First-principles data

We ran DFT (r2SCAN) on CrRh3 (space group Pm-3m) (at 300 K) (remark: metallic, and in good metals electrons carry most of the heat; the lattice part leaves out scattering by electrons, so may be too high) and found that its κL is 18 W/mK, its phonon thermal conductivity of the isotopically pure crystal is 18 W/mK, its κL at 100 nm grain size is 13 W/mK, its thermal diffusivity due to phonons is 6.3 mm²/s, its isochoric heat capacity per unit volume is 2.87 MJ/(m³ K) and its heat-capacity-weighted relative anharmonic linewidth (% of phonon frequency) is 0.43. When P-copper tungsten sulfide (300 K) is calculated with r2SCAN+rVV10, the κ_lat (a axis) is 10 W/mK, the lattice contribution to the b-axis thermal conductivity is 10 W/mK and the c-axis phonon thermal conductivity kph is 1.7 W/mK. When α-PbO2-type SnO2 (space group Pbcn) (at 300 K) is calculated with DFT (r2SCAN), the κL is 28 W/mK, the phonon thermal conductivity of the isotopically pure crystal is 29 W/mK, the κL at 100 nm grain size is 14 W/mK, the thermal diffusivity due to phonons is 11 mm²/s, the isochoric heat capacity per unit volume is 2.58 MJ/(m³ K) and the heat-capacity-weighted relative anharmonic linewidth (% of phonon frequency) is 0.70. Experiment gives SnO2 (P42/mnm) a thermal conductivity of 30.3 W/(m K) (ceramic, 311 K, 98% SnO2, bulk density 6.62 g/cm3). When copper oxyselenite (space group P21/c) (600 K) is calculated with DFT (r2SCAN), the κL is 2.0 W/mK, the phonon thermal conductivity of the isotopically pure crystal is 2.0 W/mK, the κL at 100 nm grain size is 1.6 W/mK, the thermal diffusivity due to phonons is 0.64 mm²/s, the isochoric heat capacity per unit volume is 3.05 MJ/(m³ K) and the heat-capacity-weighted relative anharmonic linewidth (% of phonon frequency) is 4.3. We ran r2SCAN+rVV10 on ordered W0.75Mo0.25Te0.5Se1.5 (space group P-6m2) (300 K) and found that its κ_lat (a axis) is 44 W/mK, its lattice contribution to the b-axis thermal conductivity is 44 W/mK and its c-axis phonon thermal conductivity kph is 1.6 W/mK. We ran DFT (r2SCAN) on RuAsTe (space group P21/c) (600 K) and found that its κ_lat (a axis) is 8.8 W/mK, its lattice contribution to the b-axis thermal conductivity is 9.3 W/mK and its c-axis phonon thermal conductivity kph is 9.6 W/mK. When BaSbO2Cl (space group Cmcm) (at 600 K) is calculated with DFT (r2SCAN), the κ_lat (a axis) is 1.6 W/mK, the lattice contribution to the b-axis thermal conductivity is 0.90 W/mK and the c-axis phonon thermal conductivity kph is 3.7 W/mK. When ordered LiGa0.5Al0.5Se2 (space group I-4) (600 K) is calculated with DFT (r2SCAN), the κL is 4.4 W/mK, the phonon thermal conductivity of the isotopically pure crystal is 4.5 W/mK, the κL at 100 nm grain size is 2.7 W/mK, the thermal diffusivity due to phonons is 2.6 mm²/s, the isochoric heat capacity per unit volume is 1.73 MJ/(m³ K) and the heat-capacity-weighted relative anharmonic linewidth (% of phonon frequency) is 3.3. When ZnBeGe2N4 (space group I-4) (at 300 K) is calculated with DFT (r2SCAN), the κL is 51 W/mK, the phonon thermal conductivity of the isotopically pure crystal is 60 W/mK, the κL at 100 nm grain size is 18 W/mK, the thermal diffusivity due to phonons is 19 mm²/s, the isochoric heat capacity per unit volume is 2.64 MJ/(m³ K) and the heat-capacity-weighted relative anharmonic linewidth (% of phonon frequency) is 0.34. We ran DFT (r2SCAN) on strontium lutetium oxide (space group Fd-3m) (600 K) and found that its κL is 5.8 W/mK, its phonon thermal conductivity of the isotopically pure crystal is 5.8 W/mK, its κL at 100 nm grain size is 3.6 W/mK, its thermal diffusivity due to phonons is 2.3 mm²/s, its isochoric heat capacity per unit volume is 2.49 MJ/(m³ K) and its heat-capacity-weighted relative anharmonic linewidth (% of phonon frequency) is 4.1. When Sr-åkermanite (strontium magnesium disilicate) (300 K) is calculated with DFT (r2SCAN), the κ_lat (a axis) is 3.2 W/mK, the lattice contribution to the b-axis thermal conductivity is 3.2 W/mK and the c-axis phonon thermal conductivity kph is 2.3 W/mK. When CsErS2 (space group R-3m) (at 300 K) is calculated with r2SCAN+rVV10, the κ_lat (a axis) is 4.7 W/mK, the lattice contribution to the b-axis thermal conductivity is 4.7 W/mK and the c-axis phonon thermal conductivity kph is 3.1 W/mK. When In2CuPSe2 (space group I-4m2) (600 K) is calculated with r2SCAN+rVV10, the κ_lat (a axis) is 4.2 W/mK, the lattice contribution to the b-axis thermal conductivity is 4.2 W/mK and the c-axis phonon thermal conductivity kph is 3.2 W/mK. We ran r2SCAN+rVV10 on Ga2SrSe2S2 (space group Cccm) (600 K) and found that its κL is 1.6 W/mK, its phonon thermal conductivity of the isotopically pure crystal is 1.6 W/mK, its κL at 100 nm grain size is 1.2 W/mK, its thermal diffusivity due to phonons is 0.97 mm²/s, its isochoric heat capacity per unit volume is 1.62 MJ/(m³ K) and its heat-capacity-weighted relative anharmonic linewidth (% of phonon frequency) is 4.0. We ran r2SCAN+rVV10 on In2Zn3Se6 (space group R3) (600 K) and found that its κL is 2.0 W/mK, its phonon thermal conductivity of the isotopically pure crystal is 2.0 W/mK, its κL at 100 nm grain size is 1.3 W/mK, its thermal diffusivity due to phonons is 1.2 mm²/s, its isochoric heat capacity per unit volume is 1.62 MJ/(m³ K) and its heat-capacity-weighted relative anharmonic linewidth (% of phonon frequency) is 3.4. We ran DFT (r2SCAN) on Ga2SrP2 (space group P63/mmc) (300 K) and found that its κL is 11 W/mK, its phonon thermal conductivity of the isotopically pure crystal is 11 W/mK, its κL at 100 nm grain size is 6.2 W/mK, its thermal diffusivity due to phonons is 6.2 mm²/s, its isochoric heat capacity per unit volume is 1.70 MJ/(m³ K) and its heat-capacity-weighted relative anharmonic linewidth (% of phonon frequency) is 0.93. When nickel gallium sulfide (space group P-3m1) (300 K) is calculated with r2SCAN+rVV10, the κL is 18 W/mK, the phonon thermal conductivity of the isotopically pure crystal is 19 W/mK, the κL at 100 nm grain size is 9.0 W/mK, the thermal diffusivity due to phonons is 9.6 mm²/s, the isochoric heat capacity per unit volume is 1.90 MJ/(m³ K) and the heat-capacity-weighted relative anharmonic linewidth (% of phonon frequency) is 0.81. When P2S7 (space group P21/c) (at 300 K) is calculated with r2SCAN+rVV10, the κL is 0.83 W/mK, the phonon thermal conductivity of the isotopically pure crystal is 0.84 W/mK, the κL at 100 nm grain size is 0.75 W/mK, the thermal diffusivity due to phonons is 0.59 mm²/s, the isochoric heat capacity per unit volume is 1.41 MJ/(m³ K) and the heat-capacity-weighted relative anharmonic linewidth (% of phonon frequency) is 2.5. When LaPN2 (space group C2/c) (600 K) is calculated with DFT (r2SCAN), the κL is 2.2 W/mK, the phonon thermal conductivity of the isotopically pure crystal is 2.2 W/mK, the κL at 100 nm grain size is 1.8 W/mK, the thermal diffusivity due to phonons is 1.0 mm²/s, the isochoric heat capacity per unit volume is 2.16 MJ/(m³ K) and the heat-capacity-weighted relative anharmonic linewidth (% of phonon frequency) is 6.3. We ran DFT (r2SCAN) on ScZn2SbO6 (space group R3) (600 K) and found that its κ_lat (a axis) is 2.5 W/mK, its lattice contribution to the b-axis thermal conductivity is 2.5 W/mK and its c-axis phonon thermal conductivity kph is 2.4 W/mK. We ran r2SCAN+U on RbNa7Co2O6 (space group C2/m) (at 300 K) and found that its κ_lat (a axis) is 1.3 W/mK, its lattice contribution to the b-axis thermal conductivity is 1.6 W/mK and its c-axis phonon thermal conductivity kph is 1.4 W/mK. We ran r2SCAN+U on MoVF6 (space group R-3) (600 K) and found that its κL is 4.7 W/mK, its phonon thermal conductivity of the isotopically pure crystal is 4.7 W/mK, its κL at 100 nm grain size is 3.9 W/mK, its thermal diffusivity due to phonons is 1.6 mm²/s, its isochoric heat capacity per unit volume is 2.98 MJ/(m³ K) and its heat-capacity-weighted relative anharmonic linewidth (% of phonon frequency) is 5.5. We ran r2SCAN+rVV10 on BSF (space group P21/m) (at 300 K) and found that its κL is 6.7 W/mK, its phonon thermal conductivity of the isotopically pure crystal is 6.9 W/mK, its κL at 100 nm grain size is 5.5 W/mK, its thermal diffusivity due to phonons is 3.5 mm²/s, its isochoric heat capacity per unit volume is 1.94 MJ/(m³ K) and its heat-capacity-weighted relative anharmonic linewidth (% of phonon frequency) is 2.2. When AlSbO3 (space group R-3) (at 600 K) is calculated with r2SCAN+rVV10, the κL is 12 W/mK, the phonon thermal conductivity of the isotopically pure crystal is 12 W/mK, the κL at 100 nm grain size is 6.2 W/mK, the thermal diffusivity due to phonons is 4.6 mm²/s, the isochoric heat capacity per unit volume is 2.70 MJ/(m³ K) and the heat-capacity-weighted relative anharmonic linewidth (% of phonon frequency) is 2.5.